Calculated properties

- a-Sb17As6Te77: r2SCAN+D3 (remark: a learned potential made the glass) calculated energy gap excluding band tails 0.773 eV
- a-As14Ge6Te80: HSE06 (remark: a learned potential made the glass) calculated energy gap excluding band tails 1.268 eV